{"compound": "BiFe2O5", "space_group": "Pbam", "method": "r2SCAN+U", "magnetic moment per formula unit [μB]": 0.00}
{"compound": "LaMnOTe2", "space_group": "#12", "method": "r2SCAN meta-GGA", "total magnetic moment per formula unit [μB]": 4.09}
{"compound": "orthorhombic SrPbO3", "space_group": "#62", "method": "r2SCAN+rVV10", "net magnetic moment [μB per formula unit]": 0.00}
{"compound": "FeCoMnNi", "space_group": "Pmmm", "method": "vdW-DF-cx", "remark": "not the ground state", "magnetic moment per formula unit [μB]": 4.10}
{"compound": "KBF4", "space_group": "#121", "method": "DFT (PBEsol)", "net magnetic moment [μB/formula unit]": 0.00}
{"compound": "ZnMn2S4", "space_group": "#227", "method": "DFT (PBEsol)", "magnetic moment [μB per formula unit]": 4.08}
{"compound": "GeSeS", "space_group": "Pmmn", "method": "rev-vdW-DF2", "net moment [μB/formula unit]": 0.00}
{"compound": "V3GaO8", "space_group": "#8", "method": "HSE06 hybrid DFT", "total magnetic moment per formula unit [μB]": 2.00}